YZr3S6 in P6322 was studied in DFT (PBE), where its unit cell volume equals 456.6 Å³ and its number of formula units Z equals 2.
TiSiC₂ in P6₃mc was studied in SevenNet-0 (machine-learned potential), where its unit cell volume (8 atoms) equals 92.77 Å³.
CaPbMgCl6 in P-6 was studied in r2SCAN+rVV10, where its unit cell volume (Z = 1) equals 195.2 Å³.
PtAl in R3̄m was studied in r2SCAN+rVV10, where its unit cell volume (hexagonal axes) equals 202.2 Å³, its number of formula units Z equals 6 and its volume per atom equals 16.85 Å³.
CsSr₂Pb₃F₁₁ in Cm was studied in DFT (r2SCAN), where its unit cell volume equals 643.6 Å³, its number of formula units Z equals 2 and its volume per atom equals 18.93 Å³.
Within r2SCAN+rVV10, C₁₅H₁₄F₂O₃S in P1̄ is found to have a unit cell volume of 639.8 Å³ and a number of atoms in the cell of 70.
Within BEEF-vdW, Pt₂Rh₃Au₄ in Fmm2 is found to have a unit cell volume of 597.4 Å³ and a number of atoms in the cell of 36.
Within PET-OMat (a learned potential that was trained on PBE), at its own relaxed structure and not DFT's, anhydrous lithium hydroxide in P4/nmm is found to have a unit cell volume of 56.94 Å³ and a number of atoms in the cell of 6.
Within r2SCAN+rVV10, WO3 in P63cm is found to have a unit cell volume of 359.8 Å³ and a number of formula units Z of 6.
ordered Hf₀.₂₅Ti₀.₇₅C in Pm3̄m was studied in DFT (r2SCAN), where its unit cell volume equals 86.32 Å³ and its number of atoms in the cell equals 8.
Within MACE-MPA-0 (machine-learned potential), HfZrGe₂O₈ in I4̄ is found to have a unit cell volume of 257.2 Å³ and a number of atoms in the cell of 24.
LuBiAl₂O₆ in Fm3̄m was studied in DFT (PBE), where its unit cell volume (40 atoms) equals 421.7 Å³.
Within DFT (PBEsol), ordered GeSe₀.₈Te₀.₂ in Immm is found to have a unit cell volume (20 atoms) of 447.1 Å³.
ZnCd2Al2Se6 in P1 was studied in DFT (r2SCAN), where its unit cell volume equals 291.0 Å³ and its number of atoms in the cell equals 11.
Ta in Im-3m was studied in r2SCANh, where its unit cell volume equals 35.92 Å³ and its number of atoms in the cell equals 2.
Within DFT (r2SCAN), Re₂NiIr in Cmcm is found to have a unit cell volume (16 atoms) of 215.2 Å³.